First-principles data

Crystal & Space group & Method & Js [T] \\
\hline
monoclinic URb4Br7 & C2/m & r²SCAN+U & 0.066 \\